Computed values

compound & symmetry & system & method & remark & result \\
\hline
PdHg(110) [P4/mmm] on top of AlAs(110) [F$\bar{4}$3m] & - & - & r²SCAN+rVV10 & this method failed a lab check: work of separation & work of separation 1.19 J/m² \\
Li$_2$GeSeS$_2$ & #36 & - & r²SCAN & - & hole mass (along c) 0.36 m_e; hole mass (along b) 2.7 m_e; hole mass (along a) 2.7 m_e \\
WAl$_2$As$_4$ & #8 & - & r²SCAN+rVV10 & - & formation energy -0.28 eV/atom \\
Ge(SeO$_3$)$_2$ & #14 & temperature: 600 K & r²SCAN & - & frequency below which heat is carried in 100 nm grains (50%) 68 cm-1; frequency below which heat is carried in 100 nm grains (90%) 183 cm-1 \\
Ni5Al6O14 & Pmma & - & HSE06 & - & calculated least direct gap 5.02 eV \\
Mg$_3$ZnAl$_3$Ge$_2$ & #189 & - & r²SCAN & - & unscreened plasma energy of free electrons 4.28 eV; lowest plasmon 14.88 eV; sunlight absorbed by an opaque piece 36 %; daylight through a 10 nm film 9 %; width of hyperbolic range 0.00 eV; mean interband ε2 from 800 to 2500 nm 31 \\
CdTe(001) with a Ti$_3$Au overlayer & - & - & r²SCAN with HSE06 band edges & this method failed its lab check & electron barrier 0.37 eV; hole barrier 0.87 eV \\
Pbcn W2C(010) on P63/mmc Mg(0001), fit 2 & - & - & r²SCAN+rVV10 & - & work of separation 2.98 J/m²; shortest distance across 2.16 Å \\
amorphous 44.9Al$_2$O$_3$-31.5SiO$_2$-12.6B$_2$O$_3$-11SrO (mol%) & - & - & r²SCAN+rVV10 & a learned potential made the glass & density 2.889 g/cm³; Young's modulus 92.382 GPa; mean coordination of the cations 4.292; mean bond length 1.809 Å; formation energy -3.064 eV/atom \\
Sr$_2$CaPt$_4$Ga$_3$ & #115 & - & HSE06 & - & density of states within about 0.4 eV of the Fermi level 0.404 states/eV per atom \\
ErCuSb2 & P4/nmm & - & r²SCAN & - & reflectance (450 nm) 48 %; reflectance (550 nm) 48 %; reflectance (633 nm) 49 %; reflectance (650 nm) 49 % \\
ScPd$_4$Au & #65 & - & r²SCAN & - & unscreened plasma energy of free electrons 4.30 eV; least unscreened plasma energy over polarisations 4.05 eV; sunlight absorbed by an opaque piece 41 %; daylight through a 10 nm film 16 %; width of hyperbolic range 0.00 eV; mean interband ε2 from 800 to 2500 nm 32 \\
ordered La$_3$IrSe$_{1.5}$S$_{0.5}$ & #12 & - & r²SCAN+rVV10 & - & elastic constant (C44) 42.8 GPa; elastic constant (C55) 32.4 GPa; elastic constant (C66) 27.4 GPa; elastic constant (C15) 3.2 GPa; elastic constant (C25) -2.4 GPa; elastic constant (C35) 1.5 GPa \\
Ca$_4$NAsTe & #63 & - & PBEsol & doubtful & static dielectric constant 28.0 \\
CuTaVS4 & Imma & - & r²SCAN & - & resistivity times mean free path along worst axis 125 ×10⁻¹⁶ Ω m² \\
Pd8Ge2Te & C2/m & - & r²SCAN & - & plasma frequency 4.36 eV; rms Fermi velocity 6.03 ×10⁵ m/s; resistivity times mean free path 16.3 ×10⁻¹⁶ Ω m²; lowest plasma frequency 3.63 eV; highest plasma frequency 4.78 eV; resistivity times mean free path along best axis 14.4 ×10⁻¹⁶ Ω m² \\